DFT results

| Formula | Symmetry | System | Method | Remark | Result |
|---|---|---|---|---|---|
| CdCu₂SiSe₃Te | No. 8 | - | GGA-PBEsol | - | hole mass (harmonic mean over directions) 0.158 m_e; shear modulus (Hill average) 24.62 GPa; Young's modulus (Hill average) 65.64 GPa; Poisson's ratio (Hill average) 0.333; longitudinal speed of sound in a polycrystal 4.170 km/s |
| Zn₂AuPt | No. 47 | - | r²SCAN | - | shear modulus 45.1 GPa; Young's modulus 124 GPa; Poisson ratio 0.37; density 14.6 g/cm³; hydrostatic bulk modulus 164 GPa; universal anisotropy index 0.52 |
| C₁₁H₁₂FIN₄O₃ | No. 1 | at 0.5 gigapascals | vdW-DF3-opt1 | - | mean electron mass 1.81 electron masses |
| ScB9N | R-3m | - | r²SCAN | - | states at the Fermi level per eV per atom of its element (Sc 3d) 0.54; states at the Fermi level per eV per atom of its element (B 2p) 0.038; states at the Fermi level per eV per atom of its element (N 2p) 0.004 |
| AlIn₂AsP₂ | No. 1 | - | r2SCAN+rVV10 | - | volume 24 Å³ per atom |
| SnTi₂O₆ | No. 162 | interstitial O | r2SCAN with HSE06 band edges | further charges may be stable | transition level above valence band (+2/0) 1.31 eV; transition level below conduction band (+2/0) 2.16 eV; transition level above valence band (0/-2) 2.69 eV; transition level below conduction band (0/-2) 0.78 eV |
| Ni₄ZrSc₅ | No. 123 | - | r²SCAN | - | mean Bader charge (Sc) 1.41 e; mean Bader charge (Zr) -0.74 e; mean Bader charge (Ni) -1.57 e |
| rhabdophane-type lanthanum phosphate | - | - | r²SCAN | - | field gradient Vzz (O) 7.62 ×10²¹ V/m²; field gradient's asymmetry (O) 0.18; quadrupole coupling size (O) 4.72 MHz; highest NQR line (O) 1.41 MHz |
| CoPtO₂ | No. 166 | (10-10) plane strained biaxially by +3%, remaining dimensions unchanged | r²SCAN | doubtful: the average over energy may be far from the value at the Fermi level itself, and can even change the other way | density of states within about 0.2 eV of the Fermi level 0.162 states/eV per atom |
| SnCdAg₂Se₃S(111) surface | No. 8 | Se termination above Sn, from the bulk band edges | r2SCAN+rVV10 | - | surface ionization energy 5.5 eV |
| platinum disulfide (PtS₂) | No. 164 | - | strained cells' stresses (r2SCAN+rVV10) | - | longitudinal modulus, as AMSET was given it 97 GPa |
| AlMnTa(103) surface | No. 74 | - | r²SCAN | - | work function 4.4 eV |
| PtLa₄PS₂ | No. 10 | - | r2SCAN+rVV10 | - | wavelength (dip in reflectance) 600 nm; reflectance (dip in reflectance) 17 % |
| PtCo₂Te₆ | No. 162 | - | r2SCAN+rVV10 | - | states at Fermi level with spin-orbit coupling 0.37 per eV per atom |
| Hf6VRh5 | Pmmn | - | r²SCAN | - | net moment 0.2 μB per atom |
| HfSi₂C₃ | No. 25 | - | HSE | - | density 6.228 g/cm³; mean distance to the nearest neighbour 1.940 Å; lattice constant a 3.211 Å; lattice constant b 9.750 Å; lattice constant c 4.611 Å; mean distance from the Hf site to its 4 nearest neighbours 2.120 Å |